chalcopyrite ZnSnAs2, temperature: 300 / r²SCAN / κ_L along the highest-κ direction at 300 K (r2SCAN, BTE): 18.13 W m⁻¹ K⁻¹ / Tr(κ_L)/3 of the isotopically pure material at 300 K (BTE, r2SCAN functional): 17.86 W m⁻¹ K⁻¹ / 4-phonon to total scattering rate ratio for heat-carrying modes (phonon BTE, r2SCAN, 300 K): 10.3 % / MFP below which phonons contribute 50% of κ_lat at 300 K (r²SCAN, BTE): 240.6 nm / lattice thermal conductivity along the a axis at 300 K from the Boltzmann transport equation with r2SCAN: 17.07 W m⁻¹ K⁻¹ / κ_ph(300 K) parallel to b from the Peierls–Boltzmann equation at the r²SCAN level: 17.07 W m⁻¹ K⁻¹ [experiment: thermal conductivity = 15 W/(m K) (chalcopyrite, 300 K)]
Sc2O3 (R-3c, no. 167), temperature: 300 / r²SCAN / κ_L along the highest-κ direction at 300 K (r2SCAN, BTE): 15.82 W m⁻¹ K⁻¹ / Tr(κ_L)/3 of the isotopically pure material at 300 K (BTE, r2SCAN functional): 15.79 W m⁻¹ K⁻¹ / 4-phonon to total scattering rate ratio for heat-carrying modes (phonon BTE, r2SCAN, 300 K): 3.5 % / MFP below which phonons contribute 50% of κ_lat at 300 K (r²SCAN, BTE): 51.6 nm / lattice thermal conductivity along the a axis at 300 K from the Boltzmann transport equation with r2SCAN: 15.82 W m⁻¹ K⁻¹ / κ_ph(300 K) parallel to b from the Peierls–Boltzmann equation at the r²SCAN level: 15.82 W m⁻¹ K⁻¹ [experiment: Sc2O3 (Ia-3): thermal conductivity = 18 W/(m K) (single crystal, undoped)]
Be2Si9S20 (P-42m, no. 111), temperature: 300 / r²SCAN / κ_L along the highest-κ direction at 300 K (r2SCAN, BTE): 7.43 W m⁻¹ K⁻¹ / Tr(κ_L)/3 of the isotopically pure material at 300 K (BTE, r2SCAN functional): 4.06 W m⁻¹ K⁻¹ / 4-phonon to total scattering rate ratio for heat-carrying modes (phonon BTE, r2SCAN, 300 K): 16.1 % / MFP below which phonons contribute 50% of κ_lat at 300 K (r²SCAN, BTE): 17.4 nm / lattice thermal conductivity along the a axis at 300 K from the Boltzmann transport equation with r2SCAN: 2.19 W m⁻¹ K⁻¹ / κ_ph(300 K) parallel to b from the Peierls–Boltzmann equation at the r²SCAN level: 2.19 W m⁻¹ K⁻¹
CuHg2AlTe4 (I-4), temperature: 300 / r2SCAN+rVV10 / κ_L along the highest-κ direction at 300 K (r2SCAN, BTE): 1.25 W m⁻¹ K⁻¹ / Tr(κ_L)/3 of the isotopically pure material at 300 K (BTE, r2SCAN functional): 1.18 W m⁻¹ K⁻¹ / 4-phonon to total scattering rate ratio for heat-carrying modes (phonon BTE, r2SCAN, 300 K): 30.0 % / MFP below which phonons contribute 50% of κ_lat at 300 K (r²SCAN, BTE): 93.5 nm / lattice thermal conductivity along the a axis at 300 K from the Boltzmann transport equation with r2SCAN: 1.14 W m⁻¹ K⁻¹ / κ_ph(300 K) parallel to b from the Peierls–Boltzmann equation at the r²SCAN level: 1.14 W m⁻¹ K⁻¹
Mg2Pt3O8 (P6_3mc, no. 186), temperature: 300 / r²SCAN / κ_L along the highest-κ direction at 300 K (r2SCAN, BTE): 23.60 W m⁻¹ K⁻¹ / Tr(κ_L)/3 of the isotopically pure material at 300 K (BTE, r2SCAN functional): 18.60 W m⁻¹ K⁻¹ / 4-phonon to total scattering rate ratio for heat-carrying modes (phonon BTE, r2SCAN, 300 K): 3.2 % / MFP below which phonons contribute 50% of κ_lat at 300 K (r²SCAN, BTE): 97.8 nm / lattice thermal conductivity along the a axis at 300 K from the Boltzmann transport equation with r2SCAN: 23.60 W m⁻¹ K⁻¹ / κ_ph(300 K) parallel to b from the Peierls–Boltzmann equation at the r²SCAN level: 23.60 W m⁻¹ K⁻¹
PbNd3Sn3TaO14 (C2/c, no. 15) / r²SCAN / κ_L along the highest-κ direction at 300 K (r2SCAN, BTE): 1.78 W m⁻¹ K⁻¹
Zn2PtO4 (P4_122, no. 91), temperature: 300 / r²SCAN / κ_L along the highest-κ direction at 300 K (r2SCAN, BTE): 20.81 W m⁻¹ K⁻¹ / Tr(κ_L)/3 of the isotopically pure material at 300 K (BTE, r2SCAN functional): 19.50 W m⁻¹ K⁻¹ / 4-phonon to total scattering rate ratio for heat-carrying modes (phonon BTE, r2SCAN, 300 K): 5.3 % / MFP below which phonons contribute 50% of κ_lat at 300 K (r²SCAN, BTE): 270.5 nm / lattice thermal conductivity along the a axis at 300 K from the Boltzmann transport equation with r2SCAN: 18.55 W m⁻¹ K⁻¹ / κ_ph(300 K) parallel to b from the Peierls–Boltzmann equation at the r²SCAN level: 18.55 W m⁻¹ K⁻¹
Ta2S9 (P-1, no. 2) / r2SCAN+rVV10 / κ_L along the highest-κ direction at 300 K (r2SCAN, BTE): 7.00 W m⁻¹ K⁻¹
hexagonal perovskite Ba5Nb4O15 / r²SCAN / κ_L along the highest-κ direction at 300 K (r2SCAN, BTE): 2.92 W m⁻¹ K⁻¹
Pb2Ta2O7 (Cmc2_1, no. 36), temperature: 300 / r²SCAN / κ_L along the highest-κ direction at 300 K (r2SCAN, BTE): 2.85 W m⁻¹ K⁻¹ / Tr(κ_L)/3 of the isotopically pure material at 300 K (BTE, r2SCAN functional): 1.85 W m⁻¹ K⁻¹ / 4-phonon to total scattering rate ratio for heat-carrying modes (phonon BTE, r2SCAN, 300 K): 12.4 % / MFP below which phonons contribute 50% of κ_lat at 300 K (r²SCAN, BTE): 3.3 nm / lattice thermal conductivity along the a axis at 300 K from the Boltzmann transport equation with r2SCAN: 2.85 W m⁻¹ K⁻¹ / κ_ph(300 K) parallel to b from the Peierls–Boltzmann equation at the r²SCAN level: 1.30 W m⁻¹ K⁻¹
ZrPtGe (F-43m, no. 216), temperature: 300 / r²SCAN / κ_L along the highest-κ direction at 300 K (r2SCAN, BTE): 14.34 W m⁻¹ K⁻¹ / Tr(κ_L)/3 of the isotopically pure material at 300 K (BTE, r2SCAN functional): 15.05 W m⁻¹ K⁻¹ / 4-phonon to total scattering rate ratio for heat-carrying modes (phonon BTE, r2SCAN, 300 K): 3.4 % / MFP below which phonons contribute 50% of κ_lat at 300 K (r²SCAN, BTE): 62.7 nm / lattice thermal conductivity along the a axis at 300 K from the Boltzmann transport equation with r2SCAN: 14.34 W m⁻¹ K⁻¹ / κ_ph(300 K) parallel to b from the Peierls–Boltzmann equation at the r²SCAN level: 14.34 W m⁻¹ K⁻¹
ordered CuGa0.5Al0.5Te2 (I-4, no. 82) / r2SCAN+rVV10 / κ_L along the highest-κ direction at 300 K (r2SCAN, BTE): 12.32 W m⁻¹ K⁻¹
Zn2GeSe4 (I-42m) / r2SCAN+rVV10 / κ_L along the highest-κ direction at 300 K (r2SCAN, BTE): 9.22 W m⁻¹ K⁻¹
Cs2Cr3Te4 (C2/c, no. 15), temperature: 300 / r²SCAN (remark: without scattering by spins) / κ_L along the highest-κ direction at 300 K (r2SCAN, BTE): 0.68 W m⁻¹ K⁻¹ / Tr(κ_L)/3 of the isotopically pure material at 300 K (BTE, r2SCAN functional): 0.51 W m⁻¹ K⁻¹ / lattice thermal conductivity along the a axis at 300 K from the Boltzmann transport equation with r2SCAN: 0.62 W m⁻¹ K⁻¹ / κ_ph(300 K) parallel to b from the Peierls–Boltzmann equation at the r²SCAN level: 0.68 W m⁻¹ K⁻¹ / c-axis phonon thermal conductivity κ_ph at T = 300 K (Boltzmann transport equation, r²SCAN meta-GGA): 0.26 W m⁻¹ K⁻¹
CuHg2InSe4 (I-42m, no. 121), temperature: 300 / r²SCAN (remark: without scattering by electrons) / κ_L along the highest-κ direction at 300 K (r2SCAN, BTE): 1.36 W m⁻¹ K⁻¹ / Tr(κ_L)/3 of the isotopically pure material at 300 K (BTE, r2SCAN functional): 1.23 W m⁻¹ K⁻¹ / lattice thermal conductivity along the a axis at 300 K from the Boltzmann transport equation with r2SCAN: 1.36 W m⁻¹ K⁻¹ / κ_ph(300 K) parallel to b from the Peierls–Boltzmann equation at the r²SCAN level: 1.36 W m⁻¹ K⁻¹ / c-axis phonon thermal conductivity κ_ph at T = 300 K (Boltzmann transport equation, r²SCAN meta-GGA): 0.94 W m⁻¹ K⁻¹
monoclinic Sr2SiO4 / r²SCAN / κ_L along the highest-κ direction at 300 K (r2SCAN, BTE): 2.36 W m⁻¹ K⁻¹